When Sn₂CuPt (Pnnm) is calculated with PET-OMat-S (machine-learned potential), the unit cell volume (Z = 2) is 160.0 Å³ and the volume per atom is 20.00 Å³. When Mg₄SiGe (P4/mmm) is calculated with LDA, the unit cell volume is 123.7 Å³ and the number of atoms in the cell is 6.